Simulation summary

| formula | symmetry | functional | sizes of spin moments (with spin-orbit coupling, Mo) [μB] |
|---|---|---|---|
| TlAg₂MoBr₈ | P1̄, #2 | r²SCAN+U+rVV10 | 2.29 |